Computed values

| formula | symmetry | case | functional | remark | result |
|---|---|---|---|---|---|
| magnesium oxide | - | Al atom occupying a Mg lattice site neighboring an Al atom occupying a Mg lattice site | DFT-HSE06 | - | binding energy (positive if they attract) (Fermi level at the valence band's top) -0.38 eV; binding energy (positive if they attract) (Fermi level at mid-gap) -0.38 eV; binding energy (positive if they attract) (Fermi level at the conduction band's bottom) -0.38 eV; binding energy (positive if they attract) (between neutral defects) -0.38 eV |
| monoclinic HfO2 | P21/c | Ba on Hf's site next to Mg on Hf's site | PBE0 | the host may rearrange around Ba_Hf–Mg_Hf(0); the host may rearrange around Ba_Hf(0) | binding energy (positive if they attract) (Ba_Hf(0) + Mg_Hf(0) → Ba_Hf–Mg_Hf(0)) 1.67 eV |